Calculated properties

With r2SCAN+rVV10 with the gap of HSE06, with independent particles, we obtain for LiSiB$_{6}$ (space group Cmce) a k$_{film}$(633 nm) of 0.00 and a refractive index n of the film at 633 nm of 2.93.